Simulation summary

PBEsol predicts that orthorhombic PdCs2F3I [#38] has a volume of the unit cell of 359.7 Å³, a number of formula units Z of 2 and a volume per atom of 25.70 Å³. MACE-MPA-0 (machine-learned potential) gives WNiAl2 [Fm-3m] a volume of the unit cell (16 atoms) of 215.6 Å³ and a volume per atom of 13.48 Å³. HSE06 predicts that Sr5Se2S2Te [Immm] has a unit cell volume of 617.6 Å³ and a number of formula units Z of 2. PET-OMat-S (machine-learned potential) gives Ge$_4$Ni$_2$PdPt [Pm] a cell volume of 122.7 Å³ and a number of formula units Z of 1. HSE06 predicts that LaMg$_2$NbO$_6$ [C2/m] has a cell volume (Z = 2) of 267.4 Å³ and a volume per atom of 13.37 Å³. Stillinger-Weber (force field) gives Cd$_3$S$_3$SeZn [Pm] a unit cell volume of 193.8 Å³ and a number of formula units Z of 1. r2SCAN gives Mg6Ga5 [C2/m] a unit cell volume of 442.6 Å³ and a number of formula units Z of 2. PBEsol predicts that Cs2Hg3Hf2S8 [P-1] has a volume of the conventional unit cell (15 atoms) of 426.8 Å³. PBEsol gives TaVCN [P-3m1] a unit cell volume (8 atoms) of 79.76 Å³ and a volume per atom of 9.970 Å³. PBEsol predicts that Al$_2$SiTe [I-42d] has a unit cell volume (16 atoms) of 418.8 Å³ and a volume per atom of 26.17 Å³. r2SCAN+rVV10 predicts that Mo$_2$S$_6$Ta [C2/m] has a unit cell volume of 342.2 Å³ and a number of atoms in the cell of 18. r2SCAN gives Cu3SiO4 [Cmme] a conventional cell volume of 401.3 Å³ and a number of atoms in the cell of 32. PET-MAD-S 1.6 (machine-learned potential) predicts that C$_2$Ge$_2$Hf$_3$Pb [Cmm2] has a unit cell volume (16 atoms) of 342.8 Å³. PBEsol gives KMgO$_2$Rb [I4mm] a volume of the unit cell (10 atoms) of 219.6 Å³ and a volume per atom of 21.96 Å³. rev-vdW-DF2 predicts that CuSiZr [P-6m2] has a cell volume of 47.63 Å³, a number of atoms in the cell of 3 and a volume per atom of 15.88 Å³. r2SCAN gives KSnO(PO4) [Pna21] a cell volume of 932.5 Å³ and a number of atoms in the cell of 64. PBEsol predicts that L12 Fe$_3$Ge has a unit cell volume (4 atoms) of 46.03 Å³. PBEsol gives Al$_4$As$_4$TeZn [R3m] a volume of the unit cell (hexagonal axes, 30 atoms) of 713.0 Å³. r2SCAN+rVV10 gives Zn3OF4 [P-4m2] a cell volume V of 113.6 Å³ and a number of formula units Z of 1. vdW-DF-cx predicts that MoSe$_6$V$_2$ [P6$_3$/mmc] has a unit cell volume of 355.3 Å³ and a number of atoms in the cell of 18. HSE06 gives Ag$_2$AsCs$_3$PRb [Pm] a unit cell volume of 286.6 Å³ and a number of formula units Z of 1. r2SCAN predicts that B$_3$TaV [Cmcm] has a unit cell volume (20 atoms) of 184.4 Å³ and a volume per atom of 9.220 Å³. r2SCAN gives Ga$_2$Mn$_2$Sn [C2/m] a unit cell volume of 178.8 Å³ and a number of atoms in the cell of 10. rev-vdW-DF2 gives 1T-titanium disulphide [P-3m1] a cell volume V of 56.01 Å³ and a number of atoms in the cell of 3.